Simulation summary

Crystal  Symmetry  Method  Result
La-Au-Zn-Ga compound LaAuZn<sub>2</sub>Ga  I4mm, No. 107  r2SCAN+rVV10+SOC  conventional cell volume 198.2 Å³; number of formula units Z 2
Ba2U2O7  Imma  DFT-r2SCAN  conventional cell volume 761.6 Å³; number of atoms in the cell 44
MoTaCN  R3m, No. 160  DFT-PBEsol  conventional cell volume (hexagonal axes) 127.7 Å³; number of atoms in the cell 12; volume per atom 10.64 Å³
potassium sodium neptunium fluoride (K<sub>2</sub>NaNpF<sub>6</sub>)  P2<sub>1</sub>/c, No. 14  r2SCAN+U  conventional cell volume 348.8 Å³; number of formula units Z 2
InScSb<sub>2</sub>Te<sub>6</sub>  R3m, No. 160  SCAN+rVV10  conventional cell volume (hexagonal axes, 30 atoms) 954.3 Å³
Mg-Hf-Zr compound MgHfZr<sub>2</sub>  R3m, No. 160  DFT-r2SCAN  conventional cell volume (hexagonal axes) 277.1 Å³; number of atoms in the cell 12
Sc-Co-Pt compound Sc<sub>5</sub>Co<sub>4</sub>Pt  P4/mmm, No. 123  r2SCAN+rVV10  conventional cell volume 157.9 Å³; number of atoms in the cell 10
PaTi2  R-3m  optB86b-vdW  conventional cell volume (hexagonal axes, Z = 3) 178.8 Å³